DFT results

Ni3Cu3Sn2 (space group R-3m) by GGA-PBE -> cell volume V (hexagonal axes) 331.4 Å³, number of atoms in the cell 24, volume per atom 13.81 Å³
Mg2GaPN4 (space group Pc) by vdW-DF-cx -> cell volume V 178.1 Å³, number of formula units Z 2
AgCu6Ga (space group Amm2) by GGA-PBEsol -> cell volume V (Z = 2) 198.5 Å³
LaAgNiZn (space group R3m) by GGA-PBEsol -> cell volume V (hexagonal axes, Z = 3) 235.4 Å³
orthorhombic tridymite (silica) (space group C222$_1$) by GGA-PBE -> cell volume V (Z = 8) 377.3 Å³, volume per atom 15.72 Å³
orthorhombic Ba2 Cd3 Ge4 Mg1 (space group C222) by PET-MAD-S 1.6 (machine-learned potential) -> cell volume V (20 atoms) 497.3 Å³
cristobalite-type germanium dioxide (space group P4$_1$2$_1$2) by SevenNet-0 (machine-learned potential) -> cell volume V 189.1 Å³, number of atoms in the cell 12
monoclinic As2 S1 Sc6 Se3 (space group C2/m) by r²SCAN -> cell volume V 480.5 Å³, number of formula units Z 2
cubic Cr1 Mn3 O6 (space group Ia$\bar{3}$) by r²SCAN -> cell volume V 822.4 Å³, number of formula units Z 8
monoclinic Mo3 Nb2 (space group C2/m) by rev-vdW-DF2 -> cell volume V (Z = 2) 163.8 Å³, volume per atom 16.38 Å³
MgAg2Zn (space group Fm-3m) by PET-OMAD-S (machine-learned potential) -> cell volume V 259.1 Å³, number of formula units Z 4
CSi4 (space group I-4m2) by GGA-PBEsol -> cell volume V (20 atoms) 312.0 Å³